At the r²SCAN level, RuPt (Pmmn) shows a DOS at the Fermi level (SOC included) of 0.94 per eV per atom and a cohesive energy per atom with spin-orbit coupling (SOC) of 5.62 eV per atom.
According to r2SCAN+rVV10, KBaSeBr (P4/mmm) has an electron mass m* in the basal (ab) plane of 0.34 m0 and a m_e* along c of 2.6 m0.
According to r²SCAN, D019 WIr3 (P63/mmc) has a ΔH_f of -0.36 eV per atom.
According to GGA-PBEsol, ordered Ba0.5Ca0.5MoO4 (I-4) (remark: without LO-TO splitting) has a top zone-centre optical mode of 885 cm⁻¹.